Simulation summary

When Cu3 Li1 S1 Se1 in No. 156 is calculated with DFT-LDA, the cell volume (6 atoms) is 112.9 Å³.